Simulation summary

According to DFT (r2SCAN), Fe$_{13}$Ga$_3$ (Pm$\bar{3}$m) (remark: not an altermagnet) has a maximum spin polarization of the current over all directions of 0.00 %, a maximal altermagnetic spin-splitting energy of 0.00 eV and a mean altermagnetic band splitting of 0.000 eV.

At the DFT (r2SCAN) level, Nd$_6$TcO$_{12}$ (R$\bar{3}$) (remark: not an altermagnet) shows a maximum spin polarization of the current over all directions of 0.00 %, a maximal altermagnetic spin-splitting energy of 0.00 eV and a mean altermagnetic band splitting of 0.000 eV.